Formula, Space group, Method, in-plane birefringence
monoclinic BiAuO2, "C2/c, monoclinic", derived from perturbation theory for the dielectric response (r2SCAN), 0.546
orthorhombic SiOSe, "Cmc2_1, orthorhombic", derived from perturbation theory for the dielectric response (r2SCAN), 0.514
GeOSe, Cmc21, derived from perturbation theory for the dielectric response (r2SCAN), 0.622
monoclinic HfNI, "P2_1/m, monoclinic", derived from perturbation theory for the dielectric response (r2SCAN), 0.293
monoclinic Ag(NH3)Br, "P2_1/m, monoclinic", derived from perturbation theory for the dielectric response (r2SCAN), 0.053